Computed values

Compound; Space group; Method; Result
Li₂CdIn; F-43m; r²SCAN; cell volume (Z = 4) 303.5 Å³
HfZrPtTe₆; P3m1; LDA; "conventional cell volume 238.0 Å³; number of atoms in the cell 9"
CuInGa4Se8; P-42m; PBEsol; conventional cell volume (14 atoms) 334.8 Å³
HfSiS; P4/nmm; AM05; unit cell volume (Z = 2) 96.44 Å³
La4Pt3Au; Pmm2; PBEsol; "unit cell volume (Z = 1) 198.9 Å³; volume per atom 24.86 Å³"
InGa4P3Bi2; R3m; PBEsol; "conventional cell volume (hexagonal axes) 765.8 Å³; number of atoms in the cell 30"
HfV₂B₆; P6/mmm; HSE06; unit cell volume (9 atoms) 75.83 Å³
Eu₄BC₄; Pbam; PBE+U; unit cell volume (Z = 2) 387.2 Å³
In2S3; Cm; optPBE-vdW; "volume of the conventional unit cell (10 atoms) 240.9 Å³; volume per atom 24.09 Å³"
Mn₅FeCr₆N₁₂; P4/mmm; r²SCAN; "volume of the conventional unit cell 216.0 Å³; number of formula units Z 1"
AgPbSbTe₃; P3m1; r²SCAN+rVV10; "unit cell volume 180.8 Å³; number of atoms in the cell 6"
NaH2BS3O12; P1; r²SCAN+rVV10; "unit cell volume (Z = 1) 216.4 Å³; volume per atom 11.39 Å³"
Zn₃Be₈SiTe₁₂; P1; r²SCANh; "unit cell volume 594.5 Å³; number of atoms in the cell 24; volume per atom 24.77 Å³"
NbWCo; Imma; r²SCAN; unit cell volume (Z = 4) 181.9 Å³
francium astatide; Pm-3m; PET-MAD-S 1.6 (machine-learned potential); "cell volume 120.1 Å³; number of formula units Z 1"
NiAuTe; F-43m; vdW-DF3-opt1; "conventional cell volume 227.4 Å³; number of formula units Z 4"
Cs₂IF₇; C2/c; r²SCAN; "unit cell volume 768.4 Å³; number of atoms in the cell 40"
CsNb₆S₈; P-6; PBEsol; "volume of the unit cell (15 atoms) 270.9 Å³; volume per atom 18.06 Å³"
Cs₂BeO₂; I4/mmm; HSEsol; cell volume V (Z = 2) 234.4 Å³
Zn₂SnSiP₄; I-4; r²SCAN; conventional cell volume (16 atoms) 331.2 Å³
LaScNi₂Sn₂; P-3m1; rev-vdW-DF2; "unit-cell volume 124.4 Å³; number of formula units Z 1; volume per atom 20.73 Å³"
Ti2Mo2CN; Imm2; r²SCAN; unit cell volume (Z = 2) 151.8 Å³
SrCaPBr; P4/mmm; PBEsol; "conventional cell volume (4 atoms) 109.0 Å³; volume per atom 27.26 Å³"
Ta₂NbO₇F; Cmmm; r²SCAN; "unit cell volume 265.3 Å³; number of formula units Z 2"